Ag2ZnSiSSe3 [P1] / PET-OMAD-S (machine-learned potential) / volume of the unit cell (8 atoms): 180.3 Å³
ZnCd3Sb4P4 [P1] / r²SCAN+SOC / conventional cell volume: 309.1 Å³ / number of atoms in the cell: 12
Cs2Ba2AsSb [P4mm] / DFT-PBEsol / unit-cell volume: 280.5 Å³ / number of atoms in the cell: 6 / volume per atom: 46.75 Å³
ZrPdAuSn [F-43m] / DFT-HSE06 / volume of the conventional unit cell (Z = 4): 299.4 Å³ / volume per atom: 18.71 Å³